Simulation summary

* nickel iron nitride Ni2Fe2N (space group No. 123): PBE magnetic moment 6.16 μB per formula unit
* sodium yttrium oxide (NaYO2) (space group No. 156): r2SCAN+rVV10 magnetic moment 0.00 μB per formula unit
* plutonium germanide PuGe3 (space group No. 123): HISS total spin moment 0.00 μB/formula unit
* CdZn2BAs4 (space group No. 121): r2SCAN+rVV10 net magnetic moment 0.00 μB/formula unit
* chalcopyrite AgFeSe2: PBEsol+SOC total spin moment per formula unit 0.00 μB
* Zr3GeSi (space group No. 65): r²SCAN net magnetic moment 0.00 μB/formula unit
* Ir7CuGe8 (space group Pm): r²SCAN total spin moment per formula unit 0.00 μB
* strontium calcium oxide SrCa4O5 (space group No. 87): r²SCAN magnetic moment per formula unit 0.00 μB
* palladium antimonide Pd3Sb (space group No. 139): r²SCAN net magnetic moment 0.00 μB/formula unit
* Hf-Ni-Pd compound HfNiPd (space group No. 129): r²SCAN net moment 0.00 μB/formula unit
* CaMgIn2 (space group Fm-3m): HSE06 total spin moment per formula unit 0.00 μB
* calcium copper silicide Ca2CuSi (space group No. 38): r²SCAN magnetic moment per formula unit 0.00 μB
* V-Ni-Pd compound V2Ni9Pd (space group No. 123): r²SCAN magnetic moment per formula unit 0.00 μB
* potassium hexaiodotellurate(IV) (K2TeI6) (space group No. 14): r2SCAN+rVV10 total magnetic moment 0.00 μB per formula unit
* barium mercury bismuth fluoride BaHgBiF (space group No. 129): r²SCAN net magnetic moment 0.00 μB per formula unit
* Ti2W2C3 (space group R-3m): r²SCAN magnetic moment 0.00 μB/formula unit
* NaRe3O2N4 (space group No. 15): r²SCAN magnetic moment 0.00 μB per formula unit
* tetragonal Fe3B (space group I-4): r²SCAN net moment per formula unit 7.3 μB
* iron cobalt silicide Fe6CoSi (space group No. 123): OFR2 magnetic moment 14.66 μB/formula unit
* DyPd4As3 (space group P4/mmm): r²SCAN (remark: 4f moments left out) total magnetic moment per formula unit 0.00 μB
* wurtzite mercury(II) telluride: HSE06+D3 magnetic moment per formula unit 0.00 μB
* La2AcTaNb2O12 (space group Cc): r²SCAN magnetic moment 0.00 μB per formula unit
* Sc2AsSe (space group No. 194): r2SCAN+rVV10 total spin moment per formula unit 0.00 μB
* potassium trifluorocobaltate(II) (KCoF3) (space group No. 123): HSE06 net moment 0.00 μB per formula unit